HSE06 + SOC predicts that the aluminum arsenide–InAlAs (37.5% In) heterointerface, strained to In0.375Al0.625As (001) has a conduction band offset (second layer relative to the first layer) of 0.103 eV, a valence band offset (first layer relative to the second layer) of -0.115 eV, a calculated bandgap of the first layer of 1.74 eV and a calculated bandgap of the second layer of 1.73 eV.
HSE06 + SOC gives the InGaAs (43.75% In)–In0.6875Al0.125Ga0.1875As heterointerface, strained to In0.75Al0.25As (001) a conduction band offset (second layer relative to the first layer) of 0.0752 eV, a valence band offset (first layer relative to the second layer) of 0.145 eV, a calculated bandgap of the first layer of 0.424 eV and a calculated bandgap of the second layer of 0.644 eV.
HSE06 + SOC gives the Al0.4375Ga0.5625As0.5Sb0.5–In0.5Al0.1875Ga0.3125As heterointerface, strained to InP (001) a conduction band offset (second layer relative to the first layer) of -0.712 eV, a valence band offset (first layer relative to the second layer) of 0.300 eV, a calculated bandgap of the first layer of 1.342 eV and a calculated bandgap of the second layer of 0.931 eV.
HSE06 + SOC gives the zinc selenide–ZnMgSe (68.75% Zn) heterointerface, strained to GaAs (001) a conduction band offset (second layer relative to the first layer) of 0.037 eV, a valence band offset (first layer relative to the second layer) of 0.236 eV, a calculated bandgap of the first layer of 2.318 eV and a calculated bandgap of the second layer of 2.591 eV.